YBiO2Se (P2_1/m) | r²SCAN | elastic constant (C46): -19.1 GPa
BaSrZnSe3 (Pnma) | r²SCAN+rVV10 | shear modulus: 25.5 GPa | Young's modulus: 64.5 GPa | Poisson ratio: 0.26 | density: 5.23 g/cm³ | hydrostatic bulk modulus: 45.5 GPa | universal anisotropy index: 0.10